DFT results

crystal	space group	system	functional	result
ordered PbZr₀.₅Ti₀.₅O₃	R3m	copper substitutional on titanium (Cu_Ti)	DFT-HSE06	transition level above valence band (+1/-1) 0.29 eV; transition level below conduction band (+1/-1) 3.61 eV; transition level above valence band (-1/-2) 0.82 eV; transition level below conduction band (-1/-2) 3.08 eV; transition level above valence band (-2/-3) 2.59 eV; transition level below conduction band (-2/-3) 1.31 eV
NbCrNi	Amm2	-	DFT-r2SCAN	volume 13.6 Å³ per atom